Computed values

Formula  Symmetry  System  Theory  Remark  Result
CaAg2GeSe4  I222  holes  r2SCAN+SOC  The undoped crystal's own electrons and holes change the coefficient by 10 μV/K or more up to 10¹⁸ per cm³ at 300 K, up to 10¹⁹ at 600 K and up to 10¹⁹ at 900 K, and the second set's often at heavier doping and lower temperature too. Those values hang on the gap, and on giving electrons and holes the same relaxation time. r2SCAN usually makes a gap too narrow. HSE06 gives these bands a gap of 0.63 eV  highest power factor over relaxation time (300 K) 3.2 ×10¹⁰ W/(m K² s); highest power factor over relaxation time (600 K) 8.9 ×10¹⁰ W/(m K² s); highest power factor over relaxation time (900 K) 16 ×10¹⁰ W/(m K² s)
Si2Te  Cmcm  at 300 K  r2SCAN+rVV10  -  frequency below which heat is carried in 100 nm grains (50%) 82 cm-1; frequency below which heat is carried in 100 nm grains (90%) 221 cm-1
Nb3WC2N2  Pmm2  -  PBEsol  -  density of states within about 0.2 eV of the Fermi level 0.464 states/eV per atom
AgF2H  P63/mmc  +3% shear strain between [1-100] and [0001]  PBEsol  -  lowest optical phonon at the zone centre (negative if imaginary) 24.30 cm⁻¹; mean electronic relative permittivity 2.482; long-wavelength refractive index (mean over directions) 1.575